[DFT (r2SCAN)] Sn5As4P (I4/mmm, tetragonal) (remark: metallic, and in good metals electrons carry most of the heat): bulk modulus divided by modulus of rigidity = 1.68, longitudinal elastic wave velocity (v_l) = 4.48 km/s, transverse elastic wave velocity v_t = 2.58 km/s, mean sound velocity v_m = 2.86 km/s, T_D = 298 K, minimum lattice thermal conductivity κ_min = 0.66 W/(m·K)
[hybrid DFT (HSE06)] Sn0.067Zn0.933S (F-43m, cubic), statistically disordered mixed crystal (remark: The cell didn't keep the structure that is given, since its atoms moved up to 1.4 Å from their sites and the atoms of one kind of site moved 0.31 Å together, so its values are those of a distorted form): calculated bandgap = 1.74 eV
[r2SCAN+rVV10] cesium terbium silver selenide (CsTb2Ag3Se5) (Cmcm, orthorhombic): Cs 5p electron count per atom (filled states) = 6.0, occupied Cs 5p band center relative to the valence band maximum = -8.33 eV, Ag 4d electron count per atom (filled states) = 9.8, occupied Ag 4d band center relative to the valence band maximum = -3.84 eV, Tb 5d electron count per atom (filled states) = 1.9, Se 4p electron count per atom (filled states) = 4.8
[r2SCAN+U] barium strontium chromium oxide (Ba2SrCr2O8) (P1, triclinic): energy above the convex hull = 7 meV atom⁻¹, theoretical density = 5.03 g/cm^3
[HSE06+D3(BJ)] HfZr3STe7 (P3m1), at 4.5 GPa: electronic density of states near the Fermi level (within about 0.4 eV) = 0.214 states/eV per atom
[r2SCAN+rVV10 with HSE06 band edges] Mg(0001)/ML ZrS2 junction (remark: this method failed a lab check: a barrier's change between two contacts, against spectra): φ_Bn = 0.339 eV, φ_Bp = 1.647 eV
[r2SCAN+rVV10] actinium indium sulfide (Ac3InS6) (Cmc2_1, orthorhombic), (021) surface plane: surface formation energy = 0.74 J m⁻²
[r2SCAN+rVV10] thallium yttrium copper telluride (TlY2CuTe4) (Cmcm, orthorhombic): magnitude of C_Q(Cu) = 11.8 MHz, frequency of the uppermost Cu NQR line = 6.56 MHz
[hybrid DFT (HSE06)] chromium titanium fluoride (CrTiF5) (C2/m, monoclinic): electronic contribution to the dielectric constant = 2.29, refractive index = 1.51, Δn = 0.052, sub-gap reflectivity R = 0.042, electronic polarisability = 7.25 Å³ per formula unit
[DFT (r2SCAN)] rock-salt promethium nitride (remark: 4f levels left out): energy above the convex hull = 0.0 meV atom⁻¹, theoretical density = 7.94 g/cm^3
[r2SCAN with HSE06 band edges] rhombohedral yttrium oxyfluoride, Ta_i, growth conditions most conducive to defect formation (remark: further charges may be stable): defect formation energy at mid-gap = 4.31 eV
[r2SCAN+SOC] La2YCuS5 (Pnma): valence-band spin-splitting energy = 0.00 meV, coefficient α of the SOC-induced valence-band spin splitting = 0.00 eV Å, conduction-band spin splitting = 0.00 meV, CB spin-splitting coefficient α = 0.00 eV Å
[DFT (r2SCAN)] W (Pm-3n), (111) surface: surface formation energy = 3.94 J m⁻²; vs expt.: W (Im-3m): mean surface energy = 2.8 J/m² (solid-vapor surface)
[r2SCAN+SOC] intermetallic Ba2MgBi2 (Ibam, orthorhombic) (remark: The undoped crystal's own electrons and holes change the coefficient by 10 μV/K or more up to 10¹⁸ per cm³ at 600 K and up to 10¹⁹ at 900 K, and the second set's often at heavier doping and lower temperature too. Those values hang on the gap, and on giving electrons and holes the same relaxation time. r2SCAN usually makes a gap too narrow. HSE06 gives these bands a gap of 0.51 eV): intrinsic Seebeck coefficient at 300 K with DOS scattering = -31 uV/K, intrinsic Seebeck coefficient at 600 K with DOS scattering = -11 uV/K, intrinsic Seebeck coefficient at 900 K with DOS scattering = 7 uV/K
[PBEsol+SOC] titanium vanadium oxide (TiVO4) (I-4m2, tetragonal): calculated bandgap = 0.00 eV
[r2SCAN+rVV10] C11H12ClNO4 (P-1): bulk modulus divided by modulus of rigidity = 2.83, longitudinal elastic wave velocity (v_l) = 4.03 km/s, transverse elastic wave velocity v_t = 1.98 km/s, mean sound velocity v_m = 2.22 km/s, T_D = 314 K, minimum lattice thermal conductivity κ_min = 1.0 W/(m·K)
[r2SCAN+rVV10] lead mercury sulfide (Pb2HgS3) (C2/m, monoclinic): Pb 6s electron count per atom (filled states) = 1.9, occupied Pb 6s band center relative to the valence band maximum = -7.21 eV, Pb 6p electron count per atom (filled states) = 1.5, Hg 5d electron count per atom (filled states) = 9.9, occupied Hg 5d band center relative to the valence band maximum = -6.64 eV, S 3p electron count per atom (filled states) = 4.8
[r2SCAN+rVV10 shifted to the HSE06 gap] C7H7ClCuNO (P2_1/c, monoclinic): calculated offset of the absorption onset above the band gap = 0.15 eV, E_onset (direct absorption, α = 10/μm) = 3.63 eV, direct-transition absorption coefficient α(589 nm) = 0.00 per μm, ideal solar cell efficiency for a 0.5 μm thick absorber with direct absorption only = 9.8 %
[DFT (r2SCAN)] W3MoB4 (Imm2): V/N = 10.3 A^3/atom
[PBEsol+DMFT] intermetallic TaAl2 (Pnma, orthorhombic), Ti_Ta, 1 of 8 replaced: largest local d moment surviving at long times in the paramagnet = 0.143 Bohr magnetons, largest instantaneous d-shell magnetic moment = 1.624 Bohr magnetons
[DFT (r2SCAN)] intermetallic La2Zn3Al (Fmmm, orthorhombic): Fermi-level density of states = 0.74 per eV per atom
[r2SCAN+rVV10] tantalum vanadium telluride (Ta2VTe6) (C2/m, monoclinic): mean Bader basin volume V_Bader of Ta = 15.6 Å3, mean Bader basin volume V_Bader of V = 12.1 Å3, mean Bader basin volume V_Bader of Te = 34.1 Å3
[DFT (PBEsol)] mercury beryllium sulfide (Hg3BeS4) (I-42m, tetragonal), temperature: 300: κ_L along the c axis at 300 K from the phonon BTE with PBEsol = 0.85 W/(m·K)
[DFT (r2SCAN)] YNiAl4Ge2 (R-3m): second-order elastic constant C11 = 193 GPa, second-order elastic constant C12 = 52.8 GPa, second-order elastic constant C13 = 46.3 GPa, second-order elastic constant C33 = 177 GPa, second-order elastic constant C44 = 63.4 GPa, second-order elastic constant C14 = 12.1 GPa
[DFT (r2SCAN)] Ba3Y2O6 (I4/mmm), (100) surface: surface formation energy = 0.76 J m⁻²
[r2SCAN+rVV10] CuGe2Se4 (P-42m, tetragonal): barycentre of the filled part of the Se 4p band referenced to the Fermi energy = -4.08 eV
[r2SCAN+rVV10] C26H18Br4CuN4O2 (P-1, triclinic): magnetic moment at the Cu site = 0.54 Bohr magnetons
[DFT (r2SCAN)] BaMgAlSn2 (I-4m2): absorptive part ε_2 of the interband dielectric function averaged from 800 to 2500 nm = 17
[r2SCAN with HSE06 band edges] Cu10Te4S13 (Cm), Te on Cu's site, site 2a at 0 0 0, in the growth that favours it most: formation energy (charge +2, Fermi level at VBM) = 0.96 eV, formation energy (charge +1, Fermi level at VBM) = 0.81 eV, formation energy (charge 0, Fermi level at VBM) = 1.28 eV, formation energy (charge -1, Fermi level at VBM) = 2.30 eV
[DFT (r2SCAN)] CeGdCu2O2Se2 (P4mm, tetragonal): mean Bader basin volume V_Bader of Ce = 18.4 Å3, mean Bader basin volume V_Bader of Gd = 15.7 Å3, mean Bader basin volume V_Bader of Cu = 13.4 Å3, mean Bader basin volume V_Bader of O = 12.5 Å3, mean Bader basin volume V_Bader of Se = 25.8 Å3
[r2SCAN+SOC] LiUO2(AsO4)·4H2O (P4/n, tetragonal), p-type transport (remark: The holes are so heavy that they may hop rather than move in bands, which the calculation assumes): thermoelectric power (TEP) at 300 K with doping of 1e+18 per cubic centimetre = 733 uV/K, thermoelectric power (TEP) at 300 K with doping of 1e+19 per cubic centimetre = 534 uV/K, thermoelectric power (TEP) at 300 K with doping of 1e+20 per cubic centimetre = 336 uV/K, thermoelectric power (TEP) at 300 K with doping of 1e+21 per cubic centimetre = 137 uV/K
[DFT (r2SCAN)] neodymium phosphide (NdP5) (P2_1/m, monoclinic): second-order elastic constant C46 = -7.6 GPa